Simulation summary

MnNi$_7$As$_2$ (space group I4/mmm) by DFT (r2SCAN) → cell volume (Z = 2) 248.2 Å³
Bi3SnTa3WO16 (space group C2) by DFT (r2SCAN) → cell volume (Z = 4) 1329 Å³, volume per atom 13.84 Å³